Ba2CeNiO5 (Cmc21) by r2SCAN+U => shortest Ni–O bond length 1.92 angstrom, shortest Ce–O bond length 2.12 angstrom, shortest Ba–O bond length 2.62 angstrom
1T-PtS2 (P-3m1) by PBEsol, with the gap widened to HSE06's => ε∞ (scissor-corrected to the HSE06 gap) 13.8, static dielectric constant ε0 with a scissor correction to the HSE06 gap 14.9